{"formula": "cubic Sc2O3", "sg": "Ia-3", "case": "on the r2SCAN structure", "lab value": "band gap 5.7 eV", "xc": "G₀W₀@r2SCAN", "calculated minimum direct energy gap [eV]": 6.51}
{"formula": "cubic Sb12SiO20", "sg": "I23", "xc": "r2SCANh", "calculated minimum direct energy gap [eV]": 3.77, "calculated E_g^SOC [eV]": 3.35, "volumetric mass density [g/cm3]": 6.17, "E_hull (compound itself excluded from the hull) [meV atom⁻¹]": 84}
{"formula": "CsBiGeO4", "sg": "P21/m", "xc": "r2SCAN meta-GGA", "calculated minimum direct energy gap [eV]": 3.96, "calculated E_g^SOC [eV]": 3.51}
{"formula": "monoclinic PbSi7N10", "sg": "Pc", "xc": "HSE06 hybrid DFT", "calculated minimum direct energy gap [eV]": 4.24, "calculated E_g^SOC [eV]": 3.57}
{"formula": "Li2HgCl4", "sg": "P-42m", "xc": "HSE06 hybrid DFT", "calculated minimum direct energy gap [eV]": 4.11, "calculated E_g^SOC [eV]": 4.08, "calculated smallest direct gap including spin–orbit coupling (SOC) [eV]": 4.08}
{"formula": "cubic Mg2Ge", "lab value": "smallest direct gap 1.64 eV (antifluorite, E0 transition at k = 0, tentative assignment, electroreflectance)", "xc": "revPBE", "calculated minimum direct energy gap [eV]": 0.90}
{"formula": "monoclinic C2H7O8PSr", "sg": "P2_1/c", "xc": "HSE06 hybrid DFT", "calculated minimum direct energy gap [eV]": 6.98, "calculated E_g^SOC [eV]": 6.88}
{"formula": "AgCuCdSnSe4", "sg": "I-4", "xc": "HSE06 hybrid DFT", "calculated minimum direct energy gap [eV]": 0.60}
{"formula": "orthorhombic CaSrGe", "sg": "Pnma", "xc": "HSE06 hybrid DFT", "calculated minimum direct energy gap [eV]": 0.88}
{"formula": "Be2GeSiN4", "sg": "I-4", "xc": "HSE06 hybrid DFT", "calculated minimum direct energy gap [eV]": 4.83, "calculated E_g^SOC [eV]": 4.70}
{"formula": "monoclinic NbNiO4", "sg": "C2/m", "xc": "HSE06 hybrid DFT", "calculated minimum direct energy gap [eV]": 1.85}
{"formula": "monoclinic C8H5ClN2O2", "sg": "P2_1/c", "xc": "HSE06 hybrid DFT", "calculated minimum direct energy gap [eV]": 3.02, "calculated E_g^SOC [eV]": 3.00}
{"formula": "tetragonal UK2CsF8", "sg": "I4/mmm", "xc": "HSE06 hybrid DFT", "calculated minimum direct energy gap [eV]": 3.41}
{"formula": "triclinic SnBiCl5", "sg": "P-1", "xc": "r2SCAN meta-GGA", "calculated minimum direct energy gap [eV]": 3.39}
{"formula": "trigonal HfGaNaCl6", "sg": "P-31c", "xc": "HSE06 hybrid DFT", "calculated minimum direct energy gap [eV]": 3.90, "calculated E_g^SOC [eV]": 3.58, "calculated smallest direct gap including spin–orbit coupling (SOC) [eV]": 3.84}
{"formula": "trigonal AlInF6", "sg": "P-31c", "xc": "HSE06 hybrid DFT", "calculated minimum direct energy gap [eV]": 7.71, "calculated E_g^SOC [eV]": 7.57}